MgInAlS4 (space group I-4, #82), bands: hse06, direction: fastest, kelvin: 300, field: 100, length: 50
functional: ensemble Monte Carlo (on r2SCAN's valleys corrected by HSE06)
maximum electron drift velocity: 1.45 10⁷ cm/s
field E at which electron v_d reaches 90% of v_max: 120 kV/cm
electron peak-velocity field: 170 kV/cm
electron velocity roll-off from the peak field E_p to 2E_p: 27 %
electron drift velocity v_d at E = 100 kV/cm: 1.24 10⁷ cm/s
ensemble-averaged electron energy at a field strength of 100 kV/cm: 0.092 eV

AgAlSnSe4 (space group I-4, #82), bands: hse06, direction: fastest, kelvin: 300, field: 100, length: 50
functional: ensemble Monte Carlo (on r2SCAN's valleys corrected by HSE06)
maximum electron drift velocity: 1.22 10⁷ cm/s
field E at which electron v_d reaches 90% of v_max: 23 kV/cm
electron peak-velocity field: 32 kV/cm
electron velocity roll-off from the peak field E_p to 2E_p: 30 %
electron drift velocity v_d at E = 100 kV/cm: 0.64 10⁷ cm/s
ensemble-averaged electron energy at a field strength of 100 kV/cm: 0.359 eV